First-principles data

Within DFT-r2SCAN, BaAg2CrS4 (barium silver chromium sulfide) (I-42m) is found to have an EFG tensor eigenvalue V_zz for Ag of 10.7 ×10²¹ V/m², an EFG asymmetry parameter η at the Ag site of 0.00, an EFG tensor eigenvalue V_zz for Ba of -1.85 ×10²¹ V/m², an EFG asymmetry parameter η at the Ba site of 0.00, a Ba quadrupolar coupling magnitude of 10.6 MHz and a highest zero-field quadrupole resonance frequency of the Ba nuclei of 5.28 MHz.

Sr2PdPtN2 (strontium palladium platinum nitride) (Pmmm) was studied in DFT-r2SCAN, where its EFG tensor eigenvalue V_zz for Sr equals -4.02 ×10²¹ V/m², its EFG asymmetry parameter η at the Sr site equals 0.55, its Sr quadrupolar coupling magnitude equals 29.6 MHz and its highest zero-field quadrupole resonance frequency of the Sr nuclei equals 4.82 MHz.

Pb2CuO2Cl2 (I4/mmm) was studied in r2SCAN+U+rVV10, where its EFG tensor eigenvalue V_zz for O equals 6.76 ×10²¹ V/m², its EFG asymmetry parameter η at the O site equals 0.09, its O quadrupolar coupling magnitude equals 4.19 MHz, its highest zero-field quadrupole resonance frequency of the O nuclei equals 1.25 MHz, its EFG tensor eigenvalue V_zz for Cl equals -0.76 ×10²¹ V/m² and its EFG asymmetry parameter η at the Cl site equals 0.00.

Within r2SCAN+rVV10, RbTlAu2Se2 (rubidium thallium gold selenide) (Amm2) is found to have an EFG tensor eigenvalue V_zz for Rb of -4.69 ×10²¹ V/m², an EFG asymmetry parameter η at the Rb site of 0.72, a Rb quadrupolar coupling magnitude of 15.1 MHz, a highest zero-field quadrupole resonance frequency of the Rb nuclei of 8.20 MHz and an EFG tensor eigenvalue V_zz for Tl of 11.0 ×10²¹ V/m².

Within DFT-r2SCAN, La2Ru3Ge (R-3m) is found to have an EFG tensor eigenvalue V_zz for La of 8.19 ×10²¹ V/m², an EFG asymmetry parameter η at the La site of 0.00, a La quadrupolar coupling magnitude of 40.8 MHz, a highest zero-field quadrupole resonance frequency of the La nuclei of 8.74 MHz, an EFG tensor eigenvalue V_zz for Ru of -8.13 ×10²¹ V/m² and an EFG asymmetry parameter η at the Ru site of 0.76.

Within DFT-r2SCAN, intermetallic Mn3Rh (I4/mmm) is found to have an EFG tensor eigenvalue V_zz for Rh of 1.36 ×10²¹ V/m² and an EFG asymmetry parameter η at the Rh site of 0.99.

intermetallic SrNiCu3 (Cmcm) was studied in DFT-r2SCAN, where its EFG tensor eigenvalue V_zz for Sr equals -7.00 ×10²¹ V/m², its EFG asymmetry parameter η at the Sr site equals 0.41, its Sr quadrupolar coupling magnitude equals 51.6 MHz, its highest zero-field quadrupole resonance frequency of the Sr nuclei equals 8.49 MHz, its EFG tensor eigenvalue V_zz for Ni equals -0.87 ×10²¹ V/m² and its EFG asymmetry parameter η at the Ni site equals 0.34.

Within DFT-r2SCAN, Ni15PdAl4 (P4/mmm) is found to have an EFG tensor eigenvalue V_zz for Pd of -1.33 ×10²¹ V/m², an EFG asymmetry parameter η at the Pd site of 0.00, a Pd quadrupolar coupling magnitude of 21.2 MHz and a highest zero-field quadrupole resonance frequency of the Pd nuclei of 6.35 MHz.

Within DFT-r2SCAN, intermetallic Au6In2Sn (C2/m) is found to have an EFG tensor eigenvalue V_zz for In of 20.6 ×10²¹ V/m², an EFG asymmetry parameter η at the In site of 0.31, an In quadrupolar coupling magnitude of 385 MHz, a highest zero-field quadrupole resonance frequency of the In nuclei of 63.7 MHz, an EFG tensor eigenvalue V_zz for Sn of 19.9 ×10²¹ V/m² and an EFG asymmetry parameter η at the Sn site of 0.58.

Within r2SCAN+U, Y2NiGeO6 (P21/c) is found to have an EFG tensor eigenvalue V_zz for Y of -7.58 ×10²¹ V/m², an EFG asymmetry parameter η at the Y site of 0.28, an EFG tensor eigenvalue V_zz for Ni of 1.34 ×10²¹ V/m², an EFG asymmetry parameter η at the Ni site of 0.92, a Ni quadrupolar coupling magnitude of 5.25 MHz and a highest zero-field quadrupole resonance frequency of the Ni nuclei of 2.98 MHz.

Within DFT-r2SCAN, Mo5P4 (molybdenum phosphide) (I4/m) is found to have an EFG tensor eigenvalue V_zz for P of -5.37 ×10²¹ V/m² and an EFG asymmetry parameter η at the P site of 0.77.

C24H36N2O6 (P-1) was studied in r2SCAN+rVV10, where its EFG tensor eigenvalue V_zz for N equals 2.47 ×10²¹ V/m², its EFG asymmetry parameter η at the N site equals 0.23, its N quadrupolar coupling magnitude equals 1.22 MHz and its highest zero-field quadrupole resonance frequency of the N nuclei equals 0.989 MHz.